First-principles data

Task: estimate the PBEsol+DMFT result for the (100) surface of ZrMn2P2 [I4/mmm] (3.8 Å film).
Answer: γel 36.975 mJ/(mol K²)

When Mn4Na3Te6 (C2/m) is measured, the density is 3.952 g/cm³ (single crystal, X-ray density, single-crystal X-ray diffraction).
Q: What does r2SCAN+rVV10 give for Mn4Na3Te6 [No. 12]?
A: The energy above hull (E_hull) is 44 meV/atom, the cohesive energy (E_coh) is 3.20 eV atom⁻¹, the D(EF) is 0.28 per eV per atom, the Sommerfeld parameter γ from the bare DOS at EF is 8.7 mJ/(mol K²), the ρ is 4.59 g/cm3 and the formation energy E_f calculated with spin–orbit coupling (SOC) is -0.710 eV atom⁻¹.

Task: estimate the r²SCAN result for Al3Sr3Zn8 [No. 71].
Answer: energy above hull (E_hull) 58 meV/atom, cohesive energy (E_coh) 2.23 eV atom⁻¹, D(EF) 0.43 per eV per atom, Sommerfeld parameter γ from the bare DOS at EF 14.3 mJ/(mol K²) and ρ 5.09 g/cm3

Q: What does r2SCAN, harmonic, at constant volume give for BeS3Si [No. 136]?
A: The harmonic heat capacity CV at 298 K (r2SCAN) is 97.5 J/(mol K).

Q: What does r²SCAN give for Ir2Mg4SiSn [No. 187]?
A: The energy above hull (E_hull) is 64 meV/atom, the cohesive energy (E_coh) is 4.11 eV atom⁻¹, the D(EF) is 0.29 per eV per atom, the Sommerfeld parameter γ from the bare DOS at EF is 5.44 mJ/(mol K²), the ρ is 7.25 g/cm3 and the formation energy E_f calculated with spin–orbit coupling (SOC) is -0.471 eV atom⁻¹.

Q: What does r²SCAN give for Fe5TaZr4 [No. 123]?
A: The energy above hull (E_hull) is 120 meV/atom, the cohesive energy (E_coh) is 5.44 eV atom⁻¹, the D(EF) is 0.47 per eV per atom, the Sommerfeld parameter γ from the bare DOS at EF is 11.1 mJ/(mol K²), the ρ is 8.70 g/cm3 and the formation energy E_f calculated with spin–orbit coupling (SOC) is -0.035 eV atom⁻¹.

Q: What does r²SCAN give for AsBiC2Ti4 [No. 187]?
A: The energy above hull (E_hull) is 88 meV/atom, the cohesive energy (E_coh) is 5.70 eV atom⁻¹, the D(EF) is 0.51 per eV per atom, the Sommerfeld parameter γ from the bare DOS at EF is 9.60 mJ/(mol K²), the ρ is 7.12 g/cm3 and the formation energy E_f calculated with spin–orbit coupling (SOC) is -0.803 eV atom⁻¹.

When Ca (fcc, Fm-3m) is measured, the standard entropy is 9.95 cal/(mol K).
Q: What does PET-OMAD-S (machine-learned potential) give for hcp Ca?
A: The entropy (298.15 K) is 42.35 J/(mol K).

Task: estimate the PBEsol+DMFT result for the (100) face of Co3W [No. 59] (8.1 Å slab).
Answer: γel 35.044 mJ/(mol K²)

Q: What does r²SCAN give for Al2MnNi8 [No. 12]?
A: The energy above hull (E_hull) is 78 meV/atom, the cohesive energy (E_coh) is 4.62 eV atom⁻¹, the D(EF) is 0.65 per eV per atom, the Sommerfeld parameter γ from the bare DOS at EF is 16.9 mJ/(mol K²) and the ρ is 7.81 g/cm3.

Q: What does r²SCAN give for Ag2IrLa4Pt [No. 10]?
A: The energy above hull (E_hull) is 63 meV/atom, the cohesive energy (E_coh) is 4.92 eV atom⁻¹, the D(EF) is 0.71 per eV per atom, the Sommerfeld parameter γ from the bare DOS at EF is 13.36 mJ/(mol K²), the ρ is 8.25 g/cm3 and the formation energy E_f calculated with spin–orbit coupling (SOC) is -0.617 eV atom⁻¹.

Task: estimate the r²SCAN result for AgGaS4Si [No. 82].
Answer: Cv(50 K) 44.8 J/(mol K), Cv(100 K) 85.4 J/(mol K), Cv(200 K) 132.3 J/(mol K), Cv(298 K) 151.2 J/(mol K), Cv(600 K) 168.0 J/(mol K) and Cv(1000 K) 172.2 J/(mol K)

Q: What does r2SCAN+rVV10 give for In3Se [No. 166]?
A: The energy above hull (E_hull) is 50 meV/atom, the cohesive energy (E_coh) is 2.94 eV atom⁻¹, the D(EF) is 0.35 per eV per atom, the Sommerfeld parameter γ from the bare DOS at EF is 3.32 mJ/(mol K²) and the ρ is 6.73 g/cm3.

Q: What does r2SCAN+rVV10 give for Ba4GaSb4 [No. 137]?
A: The energy above hull (E_hull) is 47 meV/atom, the cohesive energy (E_coh) is 3.67 eV atom⁻¹, the D(EF) is 0.58 per eV per atom, the Sommerfeld parameter γ from the bare DOS at EF is 12.33 mJ/(mol K²), the ρ is 5.19 g/cm3 and the formation energy E_f calculated with spin–orbit coupling (SOC) is -1.107 eV atom⁻¹.

Task: estimate the r²SCAN result for CdMo6Se8 [R-3].
Answer: energy above hull (E_hull) 31 meV/atom, cohesive energy (E_coh) 4.27 eV atom⁻¹, D(EF) 0.65 per eV per atom, Sommerfeld parameter γ from the bare DOS at EF 22.9 mJ/(mol K²) and ρ 6.95 g/cm3

Q: What does r²SCAN give for Au6ZnBi [P4/mmm]?
A: The energy above hull (E_hull) is 95 meV/atom, the cohesive energy (E_coh) is 3.02 eV atom⁻¹, the D(EF) is 0.39 per eV per atom, the Sommerfeld parameter γ from the bare DOS at EF is 7.36 mJ/(mol K²), the ρ is 16.21 g/cm3 and the formation energy E_f calculated with spin–orbit coupling (SOC) is 0.042 eV atom⁻¹.